Calculated properties

formula; symmetry; theory; remark; result
CsNa2YCl6; R3; DFT-PBEsol; -; "unit cell volume (hexagonal axes) 874.3 Å³; number of atoms in the cell 30"
Cl6Rb2W; Fm-3m; DFT-PBEsol; -; "unit cell volume 958.1 Å³; number of formula units Z 4"
Br2IK; P6_3/mmc; BEEF-vdW; -; unit cell volume (8 atoms) 399.5 Å³
Ba2TiPbO6; P4/mmm; DFT-PBE; -; unit cell volume (Z = 1) 146.7 Å³
BaMgPd2Zn2; P-3m1; DFT-r2SCAN; -; "unit cell volume (6 atoms) 128.9 Å³; volume per atom 21.49 Å³"
Se5Sn3Te; R3; r²SCAN+rVV10; doubtful: it relaxed to a cell whose proportions differ from the given one's by over 8%; "unit cell volume (hexagonal axes, Z = 3) 741.5 Å³; volume per atom 27.46 Å³"
In2AsPSe8; P1; rVV10; -; "unit cell volume 341.5 Å³; number of atoms in the cell 12"
CNNbW; P3m1; DFT-PBEsol; -; "unit cell volume 42.28 Å³; number of atoms in the cell 4; volume per atom 10.57 Å³"
Ca3Au2In9; Immm; DFT-r2SCAN; -; unit cell volume (Z = 2) 694.4 Å³
Sc8Si3C3; C2; PET-OMat-S (machine-learned potential); -; "unit cell volume 486.0 Å³; number of formula units Z 2"
Al2As3B2N; Cm; DFT-PBEsol; -; "unit cell volume (Z = 2) 247.1 Å³; volume per atom 15.44 Å³"
CoFe3; P4_2/mmc; DFT-r2SCAN; -; unit cell volume (Z = 4) 183.8 Å³